Calculated properties

Crystal; Symmetry; Method; Unit cell volume (12 atoms) [Å³]; Volume per atom [Å³]
C3GeSi2; I-4m2; PET-OMat-S (machine-learned potential); 132.3; 11.02